compound; space group; case; functional; result
ordered CdSe0.75S0.25; Pmn2_1, no. 31; interstitial selenium (Se_{i}), growth conditions giving the lowest defect formation energy; r²SCAN+rVV10 with HSE06 band edges; midgap formation energy 1.40 eV
Sr5GeAs2; Pnma; -; HSE06; net magnetic moment μ 0.0 μ_B/atom
In3V2F9; R-3c, no. 167; -; r²SCAN+U; "convex hull distance ΔE_hull 103 meV/atom; calculated density 4.37 g cm⁻³"
Lu3ScC2F4; Cm; -; PBEsol; lowest q = 0 optical phonon frequency ν_opt (minus sign if imaginary) 99.62 cm^-1
MnFeN2; R3m; -; r2SCAN; "second-order elastic constant C11 242 GPa; second-order elastic constant C12 119 GPa; second-order elastic constant C13 111 GPa; second-order elastic constant C33 255 GPa; second-order elastic constant C44 49.3 GPa; second-order elastic constant C14 -17.3 GPa"
YMgGe; I4/mmm, no. 139; -; r2SCAN; "occupation n_4d per Y atom 2.2; DOS-weighted average of E − EF over occupied Y 4d states -1.91 eV; occupation n_4s per Ge atom 1.5; DOS-weighted average of E − EF over occupied Ge 4s states -8.41 eV; occupation n_4p per Ge atom 3.6; DOS-weighted average of E − EF over occupied Ge 4p states -2.12 eV"
Pd6Si5; P2_1/m, no. 11; -; r2SCAN; second-order elastic constant C46 3.3 GPa
Rb2CuMgCl5; Cmc2_1, no. 36; -; r²SCAN+rVV10; "m*_DOS (electrons) 0.43 m_0; effective density of states in the conduction band at 300 K 7e+18 cm⁻³; energy separation to the next conduction band 0.84 eV; hole effective mass mp* 4.6 m_0; mdh* 7.3 m_0; effective DOS Nv (T = 300 K) 5e+20 cm⁻³"
RbAgMn2Br8; P-3; -; r²SCAN+U+rVV10; "Js 0.26 T; spin polarisation P(EF) 100 %"
GaAl7N4P4; R3m, no. 160; -; r2SCAN; "a 3.466 Å; lattice parameter c 69.54 Å; calculated density 3.019 g cm⁻³; mean distance to the closest neighbouring atom 2.054 Å"
ordered PtS0.75Te1.25; P3m1, no. 156; iodine dopant on a tellurium site (I_{Te}) (site 2 of 5), 1/20 substitution; HSE03; density of states N(E) averaged over approximately EF ± 0.4 eV 0.280 states/eV per atom
Pd5Pt5Cu2; C2/m, no. 12; -; r2SCAN; "colour parameter L* 88; CIELAB a* (+ red, − green) 0.00; b* value 4; C* 4"